First-principles data

crystal & space group & case & theory & remark & result & experiment \\
\hline
beta-Zn2P2O7 & C2/m & - & r2SCAN & - & net magnetization 0.00 μB/atom & - \\
Sr$_{2}$Lu$_{2}$S$_{5}$ & #12 & - & r2SCAN+rVV10 & - & net magnetization 0.00 μB/atom & - \\
allabogdanite (Fe$_{2}$P) & #62 & - & r2SCAN & - & ρ$_{calc}$ 7.12 g/cc; energy above the lowest-energy combination of other phases 7 meV atom⁻¹; E$_{coh}$ 4.56 eV/atom; electronic DOS g(E$_{F}$) 0.23 per eV per atom & density = 6.86 g/cm³ (allabogdanite) \\
KSnBr$_{3}$ & #11 & - & r2SCAN+rVV10 & - & mean atomic volume 33.2 A^3/atom & - \\
NaLiCa$_{2}$Cl$_{6}$ & #146 & - & r2SCAN, at 0 K, by one route & - & spontaneous electric polarisation (P$_{s}$) 21.5 μC cm⁻² & - \\
SbOBr & #129 & - & HSE06 & - & calculated band gap 2.32 eV & - \\
Rb4WRe2O12 & I-42d & - & r2SCAN & - & mean atomic volume 21.9 A^3/atom & - \\
HgZnSSe & #160 & neutral Se$_{S}$, calculated in a cell of 28 atoms & LDA & - & calculated electronic gap between occupied and empty levels 0.000 eV & - \\
cubic GaAs & - & +4.5% biaxial strain in (001), no Poisson relaxation & LAK & - & elastic strain energy 42.85 meV atom⁻¹; average in-plane normal stress (+ tensile, − compressive) 5.678 GPa & - \\
SrHgSn & P63mc & - & r2SCAN & - & ρ$_{calc}$ 7.70 g/cc; energy above the lowest-energy combination of other phases -33 meV atom⁻¹; E$_{coh}$ 2.48 eV/atom; electronic DOS g(E$_{F}$) 0.08 per eV per atom & - \\
La$_{2}$NiAlO$_{6}$ & #14 & - & PBEsol+DMFT at 600 K & - & magnetic-ion share of the DOS at whichever edge of that gap has the smaller share 10 % & - \\
Ir$_{2}$B & #194 & - & r2SCAN & - & ρ$_{calc}$ 18.48 g/cc; E$_{coh}$ 6.97 eV/atom; electronic DOS g(E$_{F}$) 0.60 per eV per atom & - \\
Ni$_{6}$Pa$_{2}$O$_{11}$ & #139 & - & r2SCAN+U & - & site magnetic moment (max.) 1.66 μ_B; saturation magnetic polarisation J$_{s}$ 0.00 T; lowest energy among non-FM spin configurations, referenced to FM -81 meV per magnetic atom & - \\
cubic SrF$_{2}$ & #225 & (001) biaxial strain, ε = -3.6% & PBEsol & without LO-TO splitting & ω$_{max}$(Γ) 319 cm⁻¹ & unstrained SrF2 (fluorite, Fm-3m): highest zone-centre phonon = 383 cm⁻¹ (300 K) \\
GeSi5 & Imm2 & (100) surface, 7.7 Å film, hydrogen-capped & HSEsol & - & calculated band gap 1.84 eV & - \\
Y$_{2}$CF$_{2}$ & #164 & - & r2SCAN+D4 & - & calculated band gap 1.43 eV & - \\